Simulation summary

| Formula | Space group | Theory | Result |
|---|---|---|---|
| MgHg₇S₄Se₄ | P3m1, #156 | DFT-r2SCAN | cell volume 439.4 Å³; number of formula units Z 1; volume per atom 27.46 Å³ |
| TiW₂NbSi₄ | Pmm2, #25 | PET-OMat-S (machine-learned potential) | cell volume (Z = 1) 122.5 Å³; volume per atom 15.31 Å³ |
| cubic RbGeI₃ | - | DFT-r2SCAN | cell volume 208.6 Å³; number of atoms in the cell 5; volume per atom 41.73 Å³ |
| MgHg₂Zn₂Te₅ | C222₁, #20 | DFT-HSE06 | cell volume (40 atoms) 1296 Å³ |
| Na2NbVS4 | P-6m2 | DFT-r2SCAN | cell volume (8 atoms) 137.7 Å³; volume per atom 17.22 Å³ |
| LaDyNi₄Ga₂ | P-6m2, #187 | PET-OMat-S (machine-learned potential) | cell volume 138.8 Å³; number of atoms in the cell 8 |
| ZrTa₂TiSi₄ | Pmmm, #47 | DFT-PBE | cell volume 129.0 Å³; number of formula units Z 1 |
| PbGe2S2Se | Cmc21 | DFT-r2SCAN | cell volume (Z = 4) 639.9 Å³ |
| Mg₂Ag₃In | Cmmm, #65 | DFT-PBEsol | cell volume (24 atoms) 435.4 Å³ |
| BaZnOS | Cmcm | r²SCAN+rVV10 | cell volume (16 atoms) 307.4 Å³ |
| Cu₂ZnI₄ | I-42m, #121 | DFT-r2SCAN | cell volume (Z = 2) 439.1 Å³ |
| Pb₂VO₃F₃ | Cm, #8 | DFT-r2SCAN | cell volume 242.1 Å³; number of atoms in the cell 18 |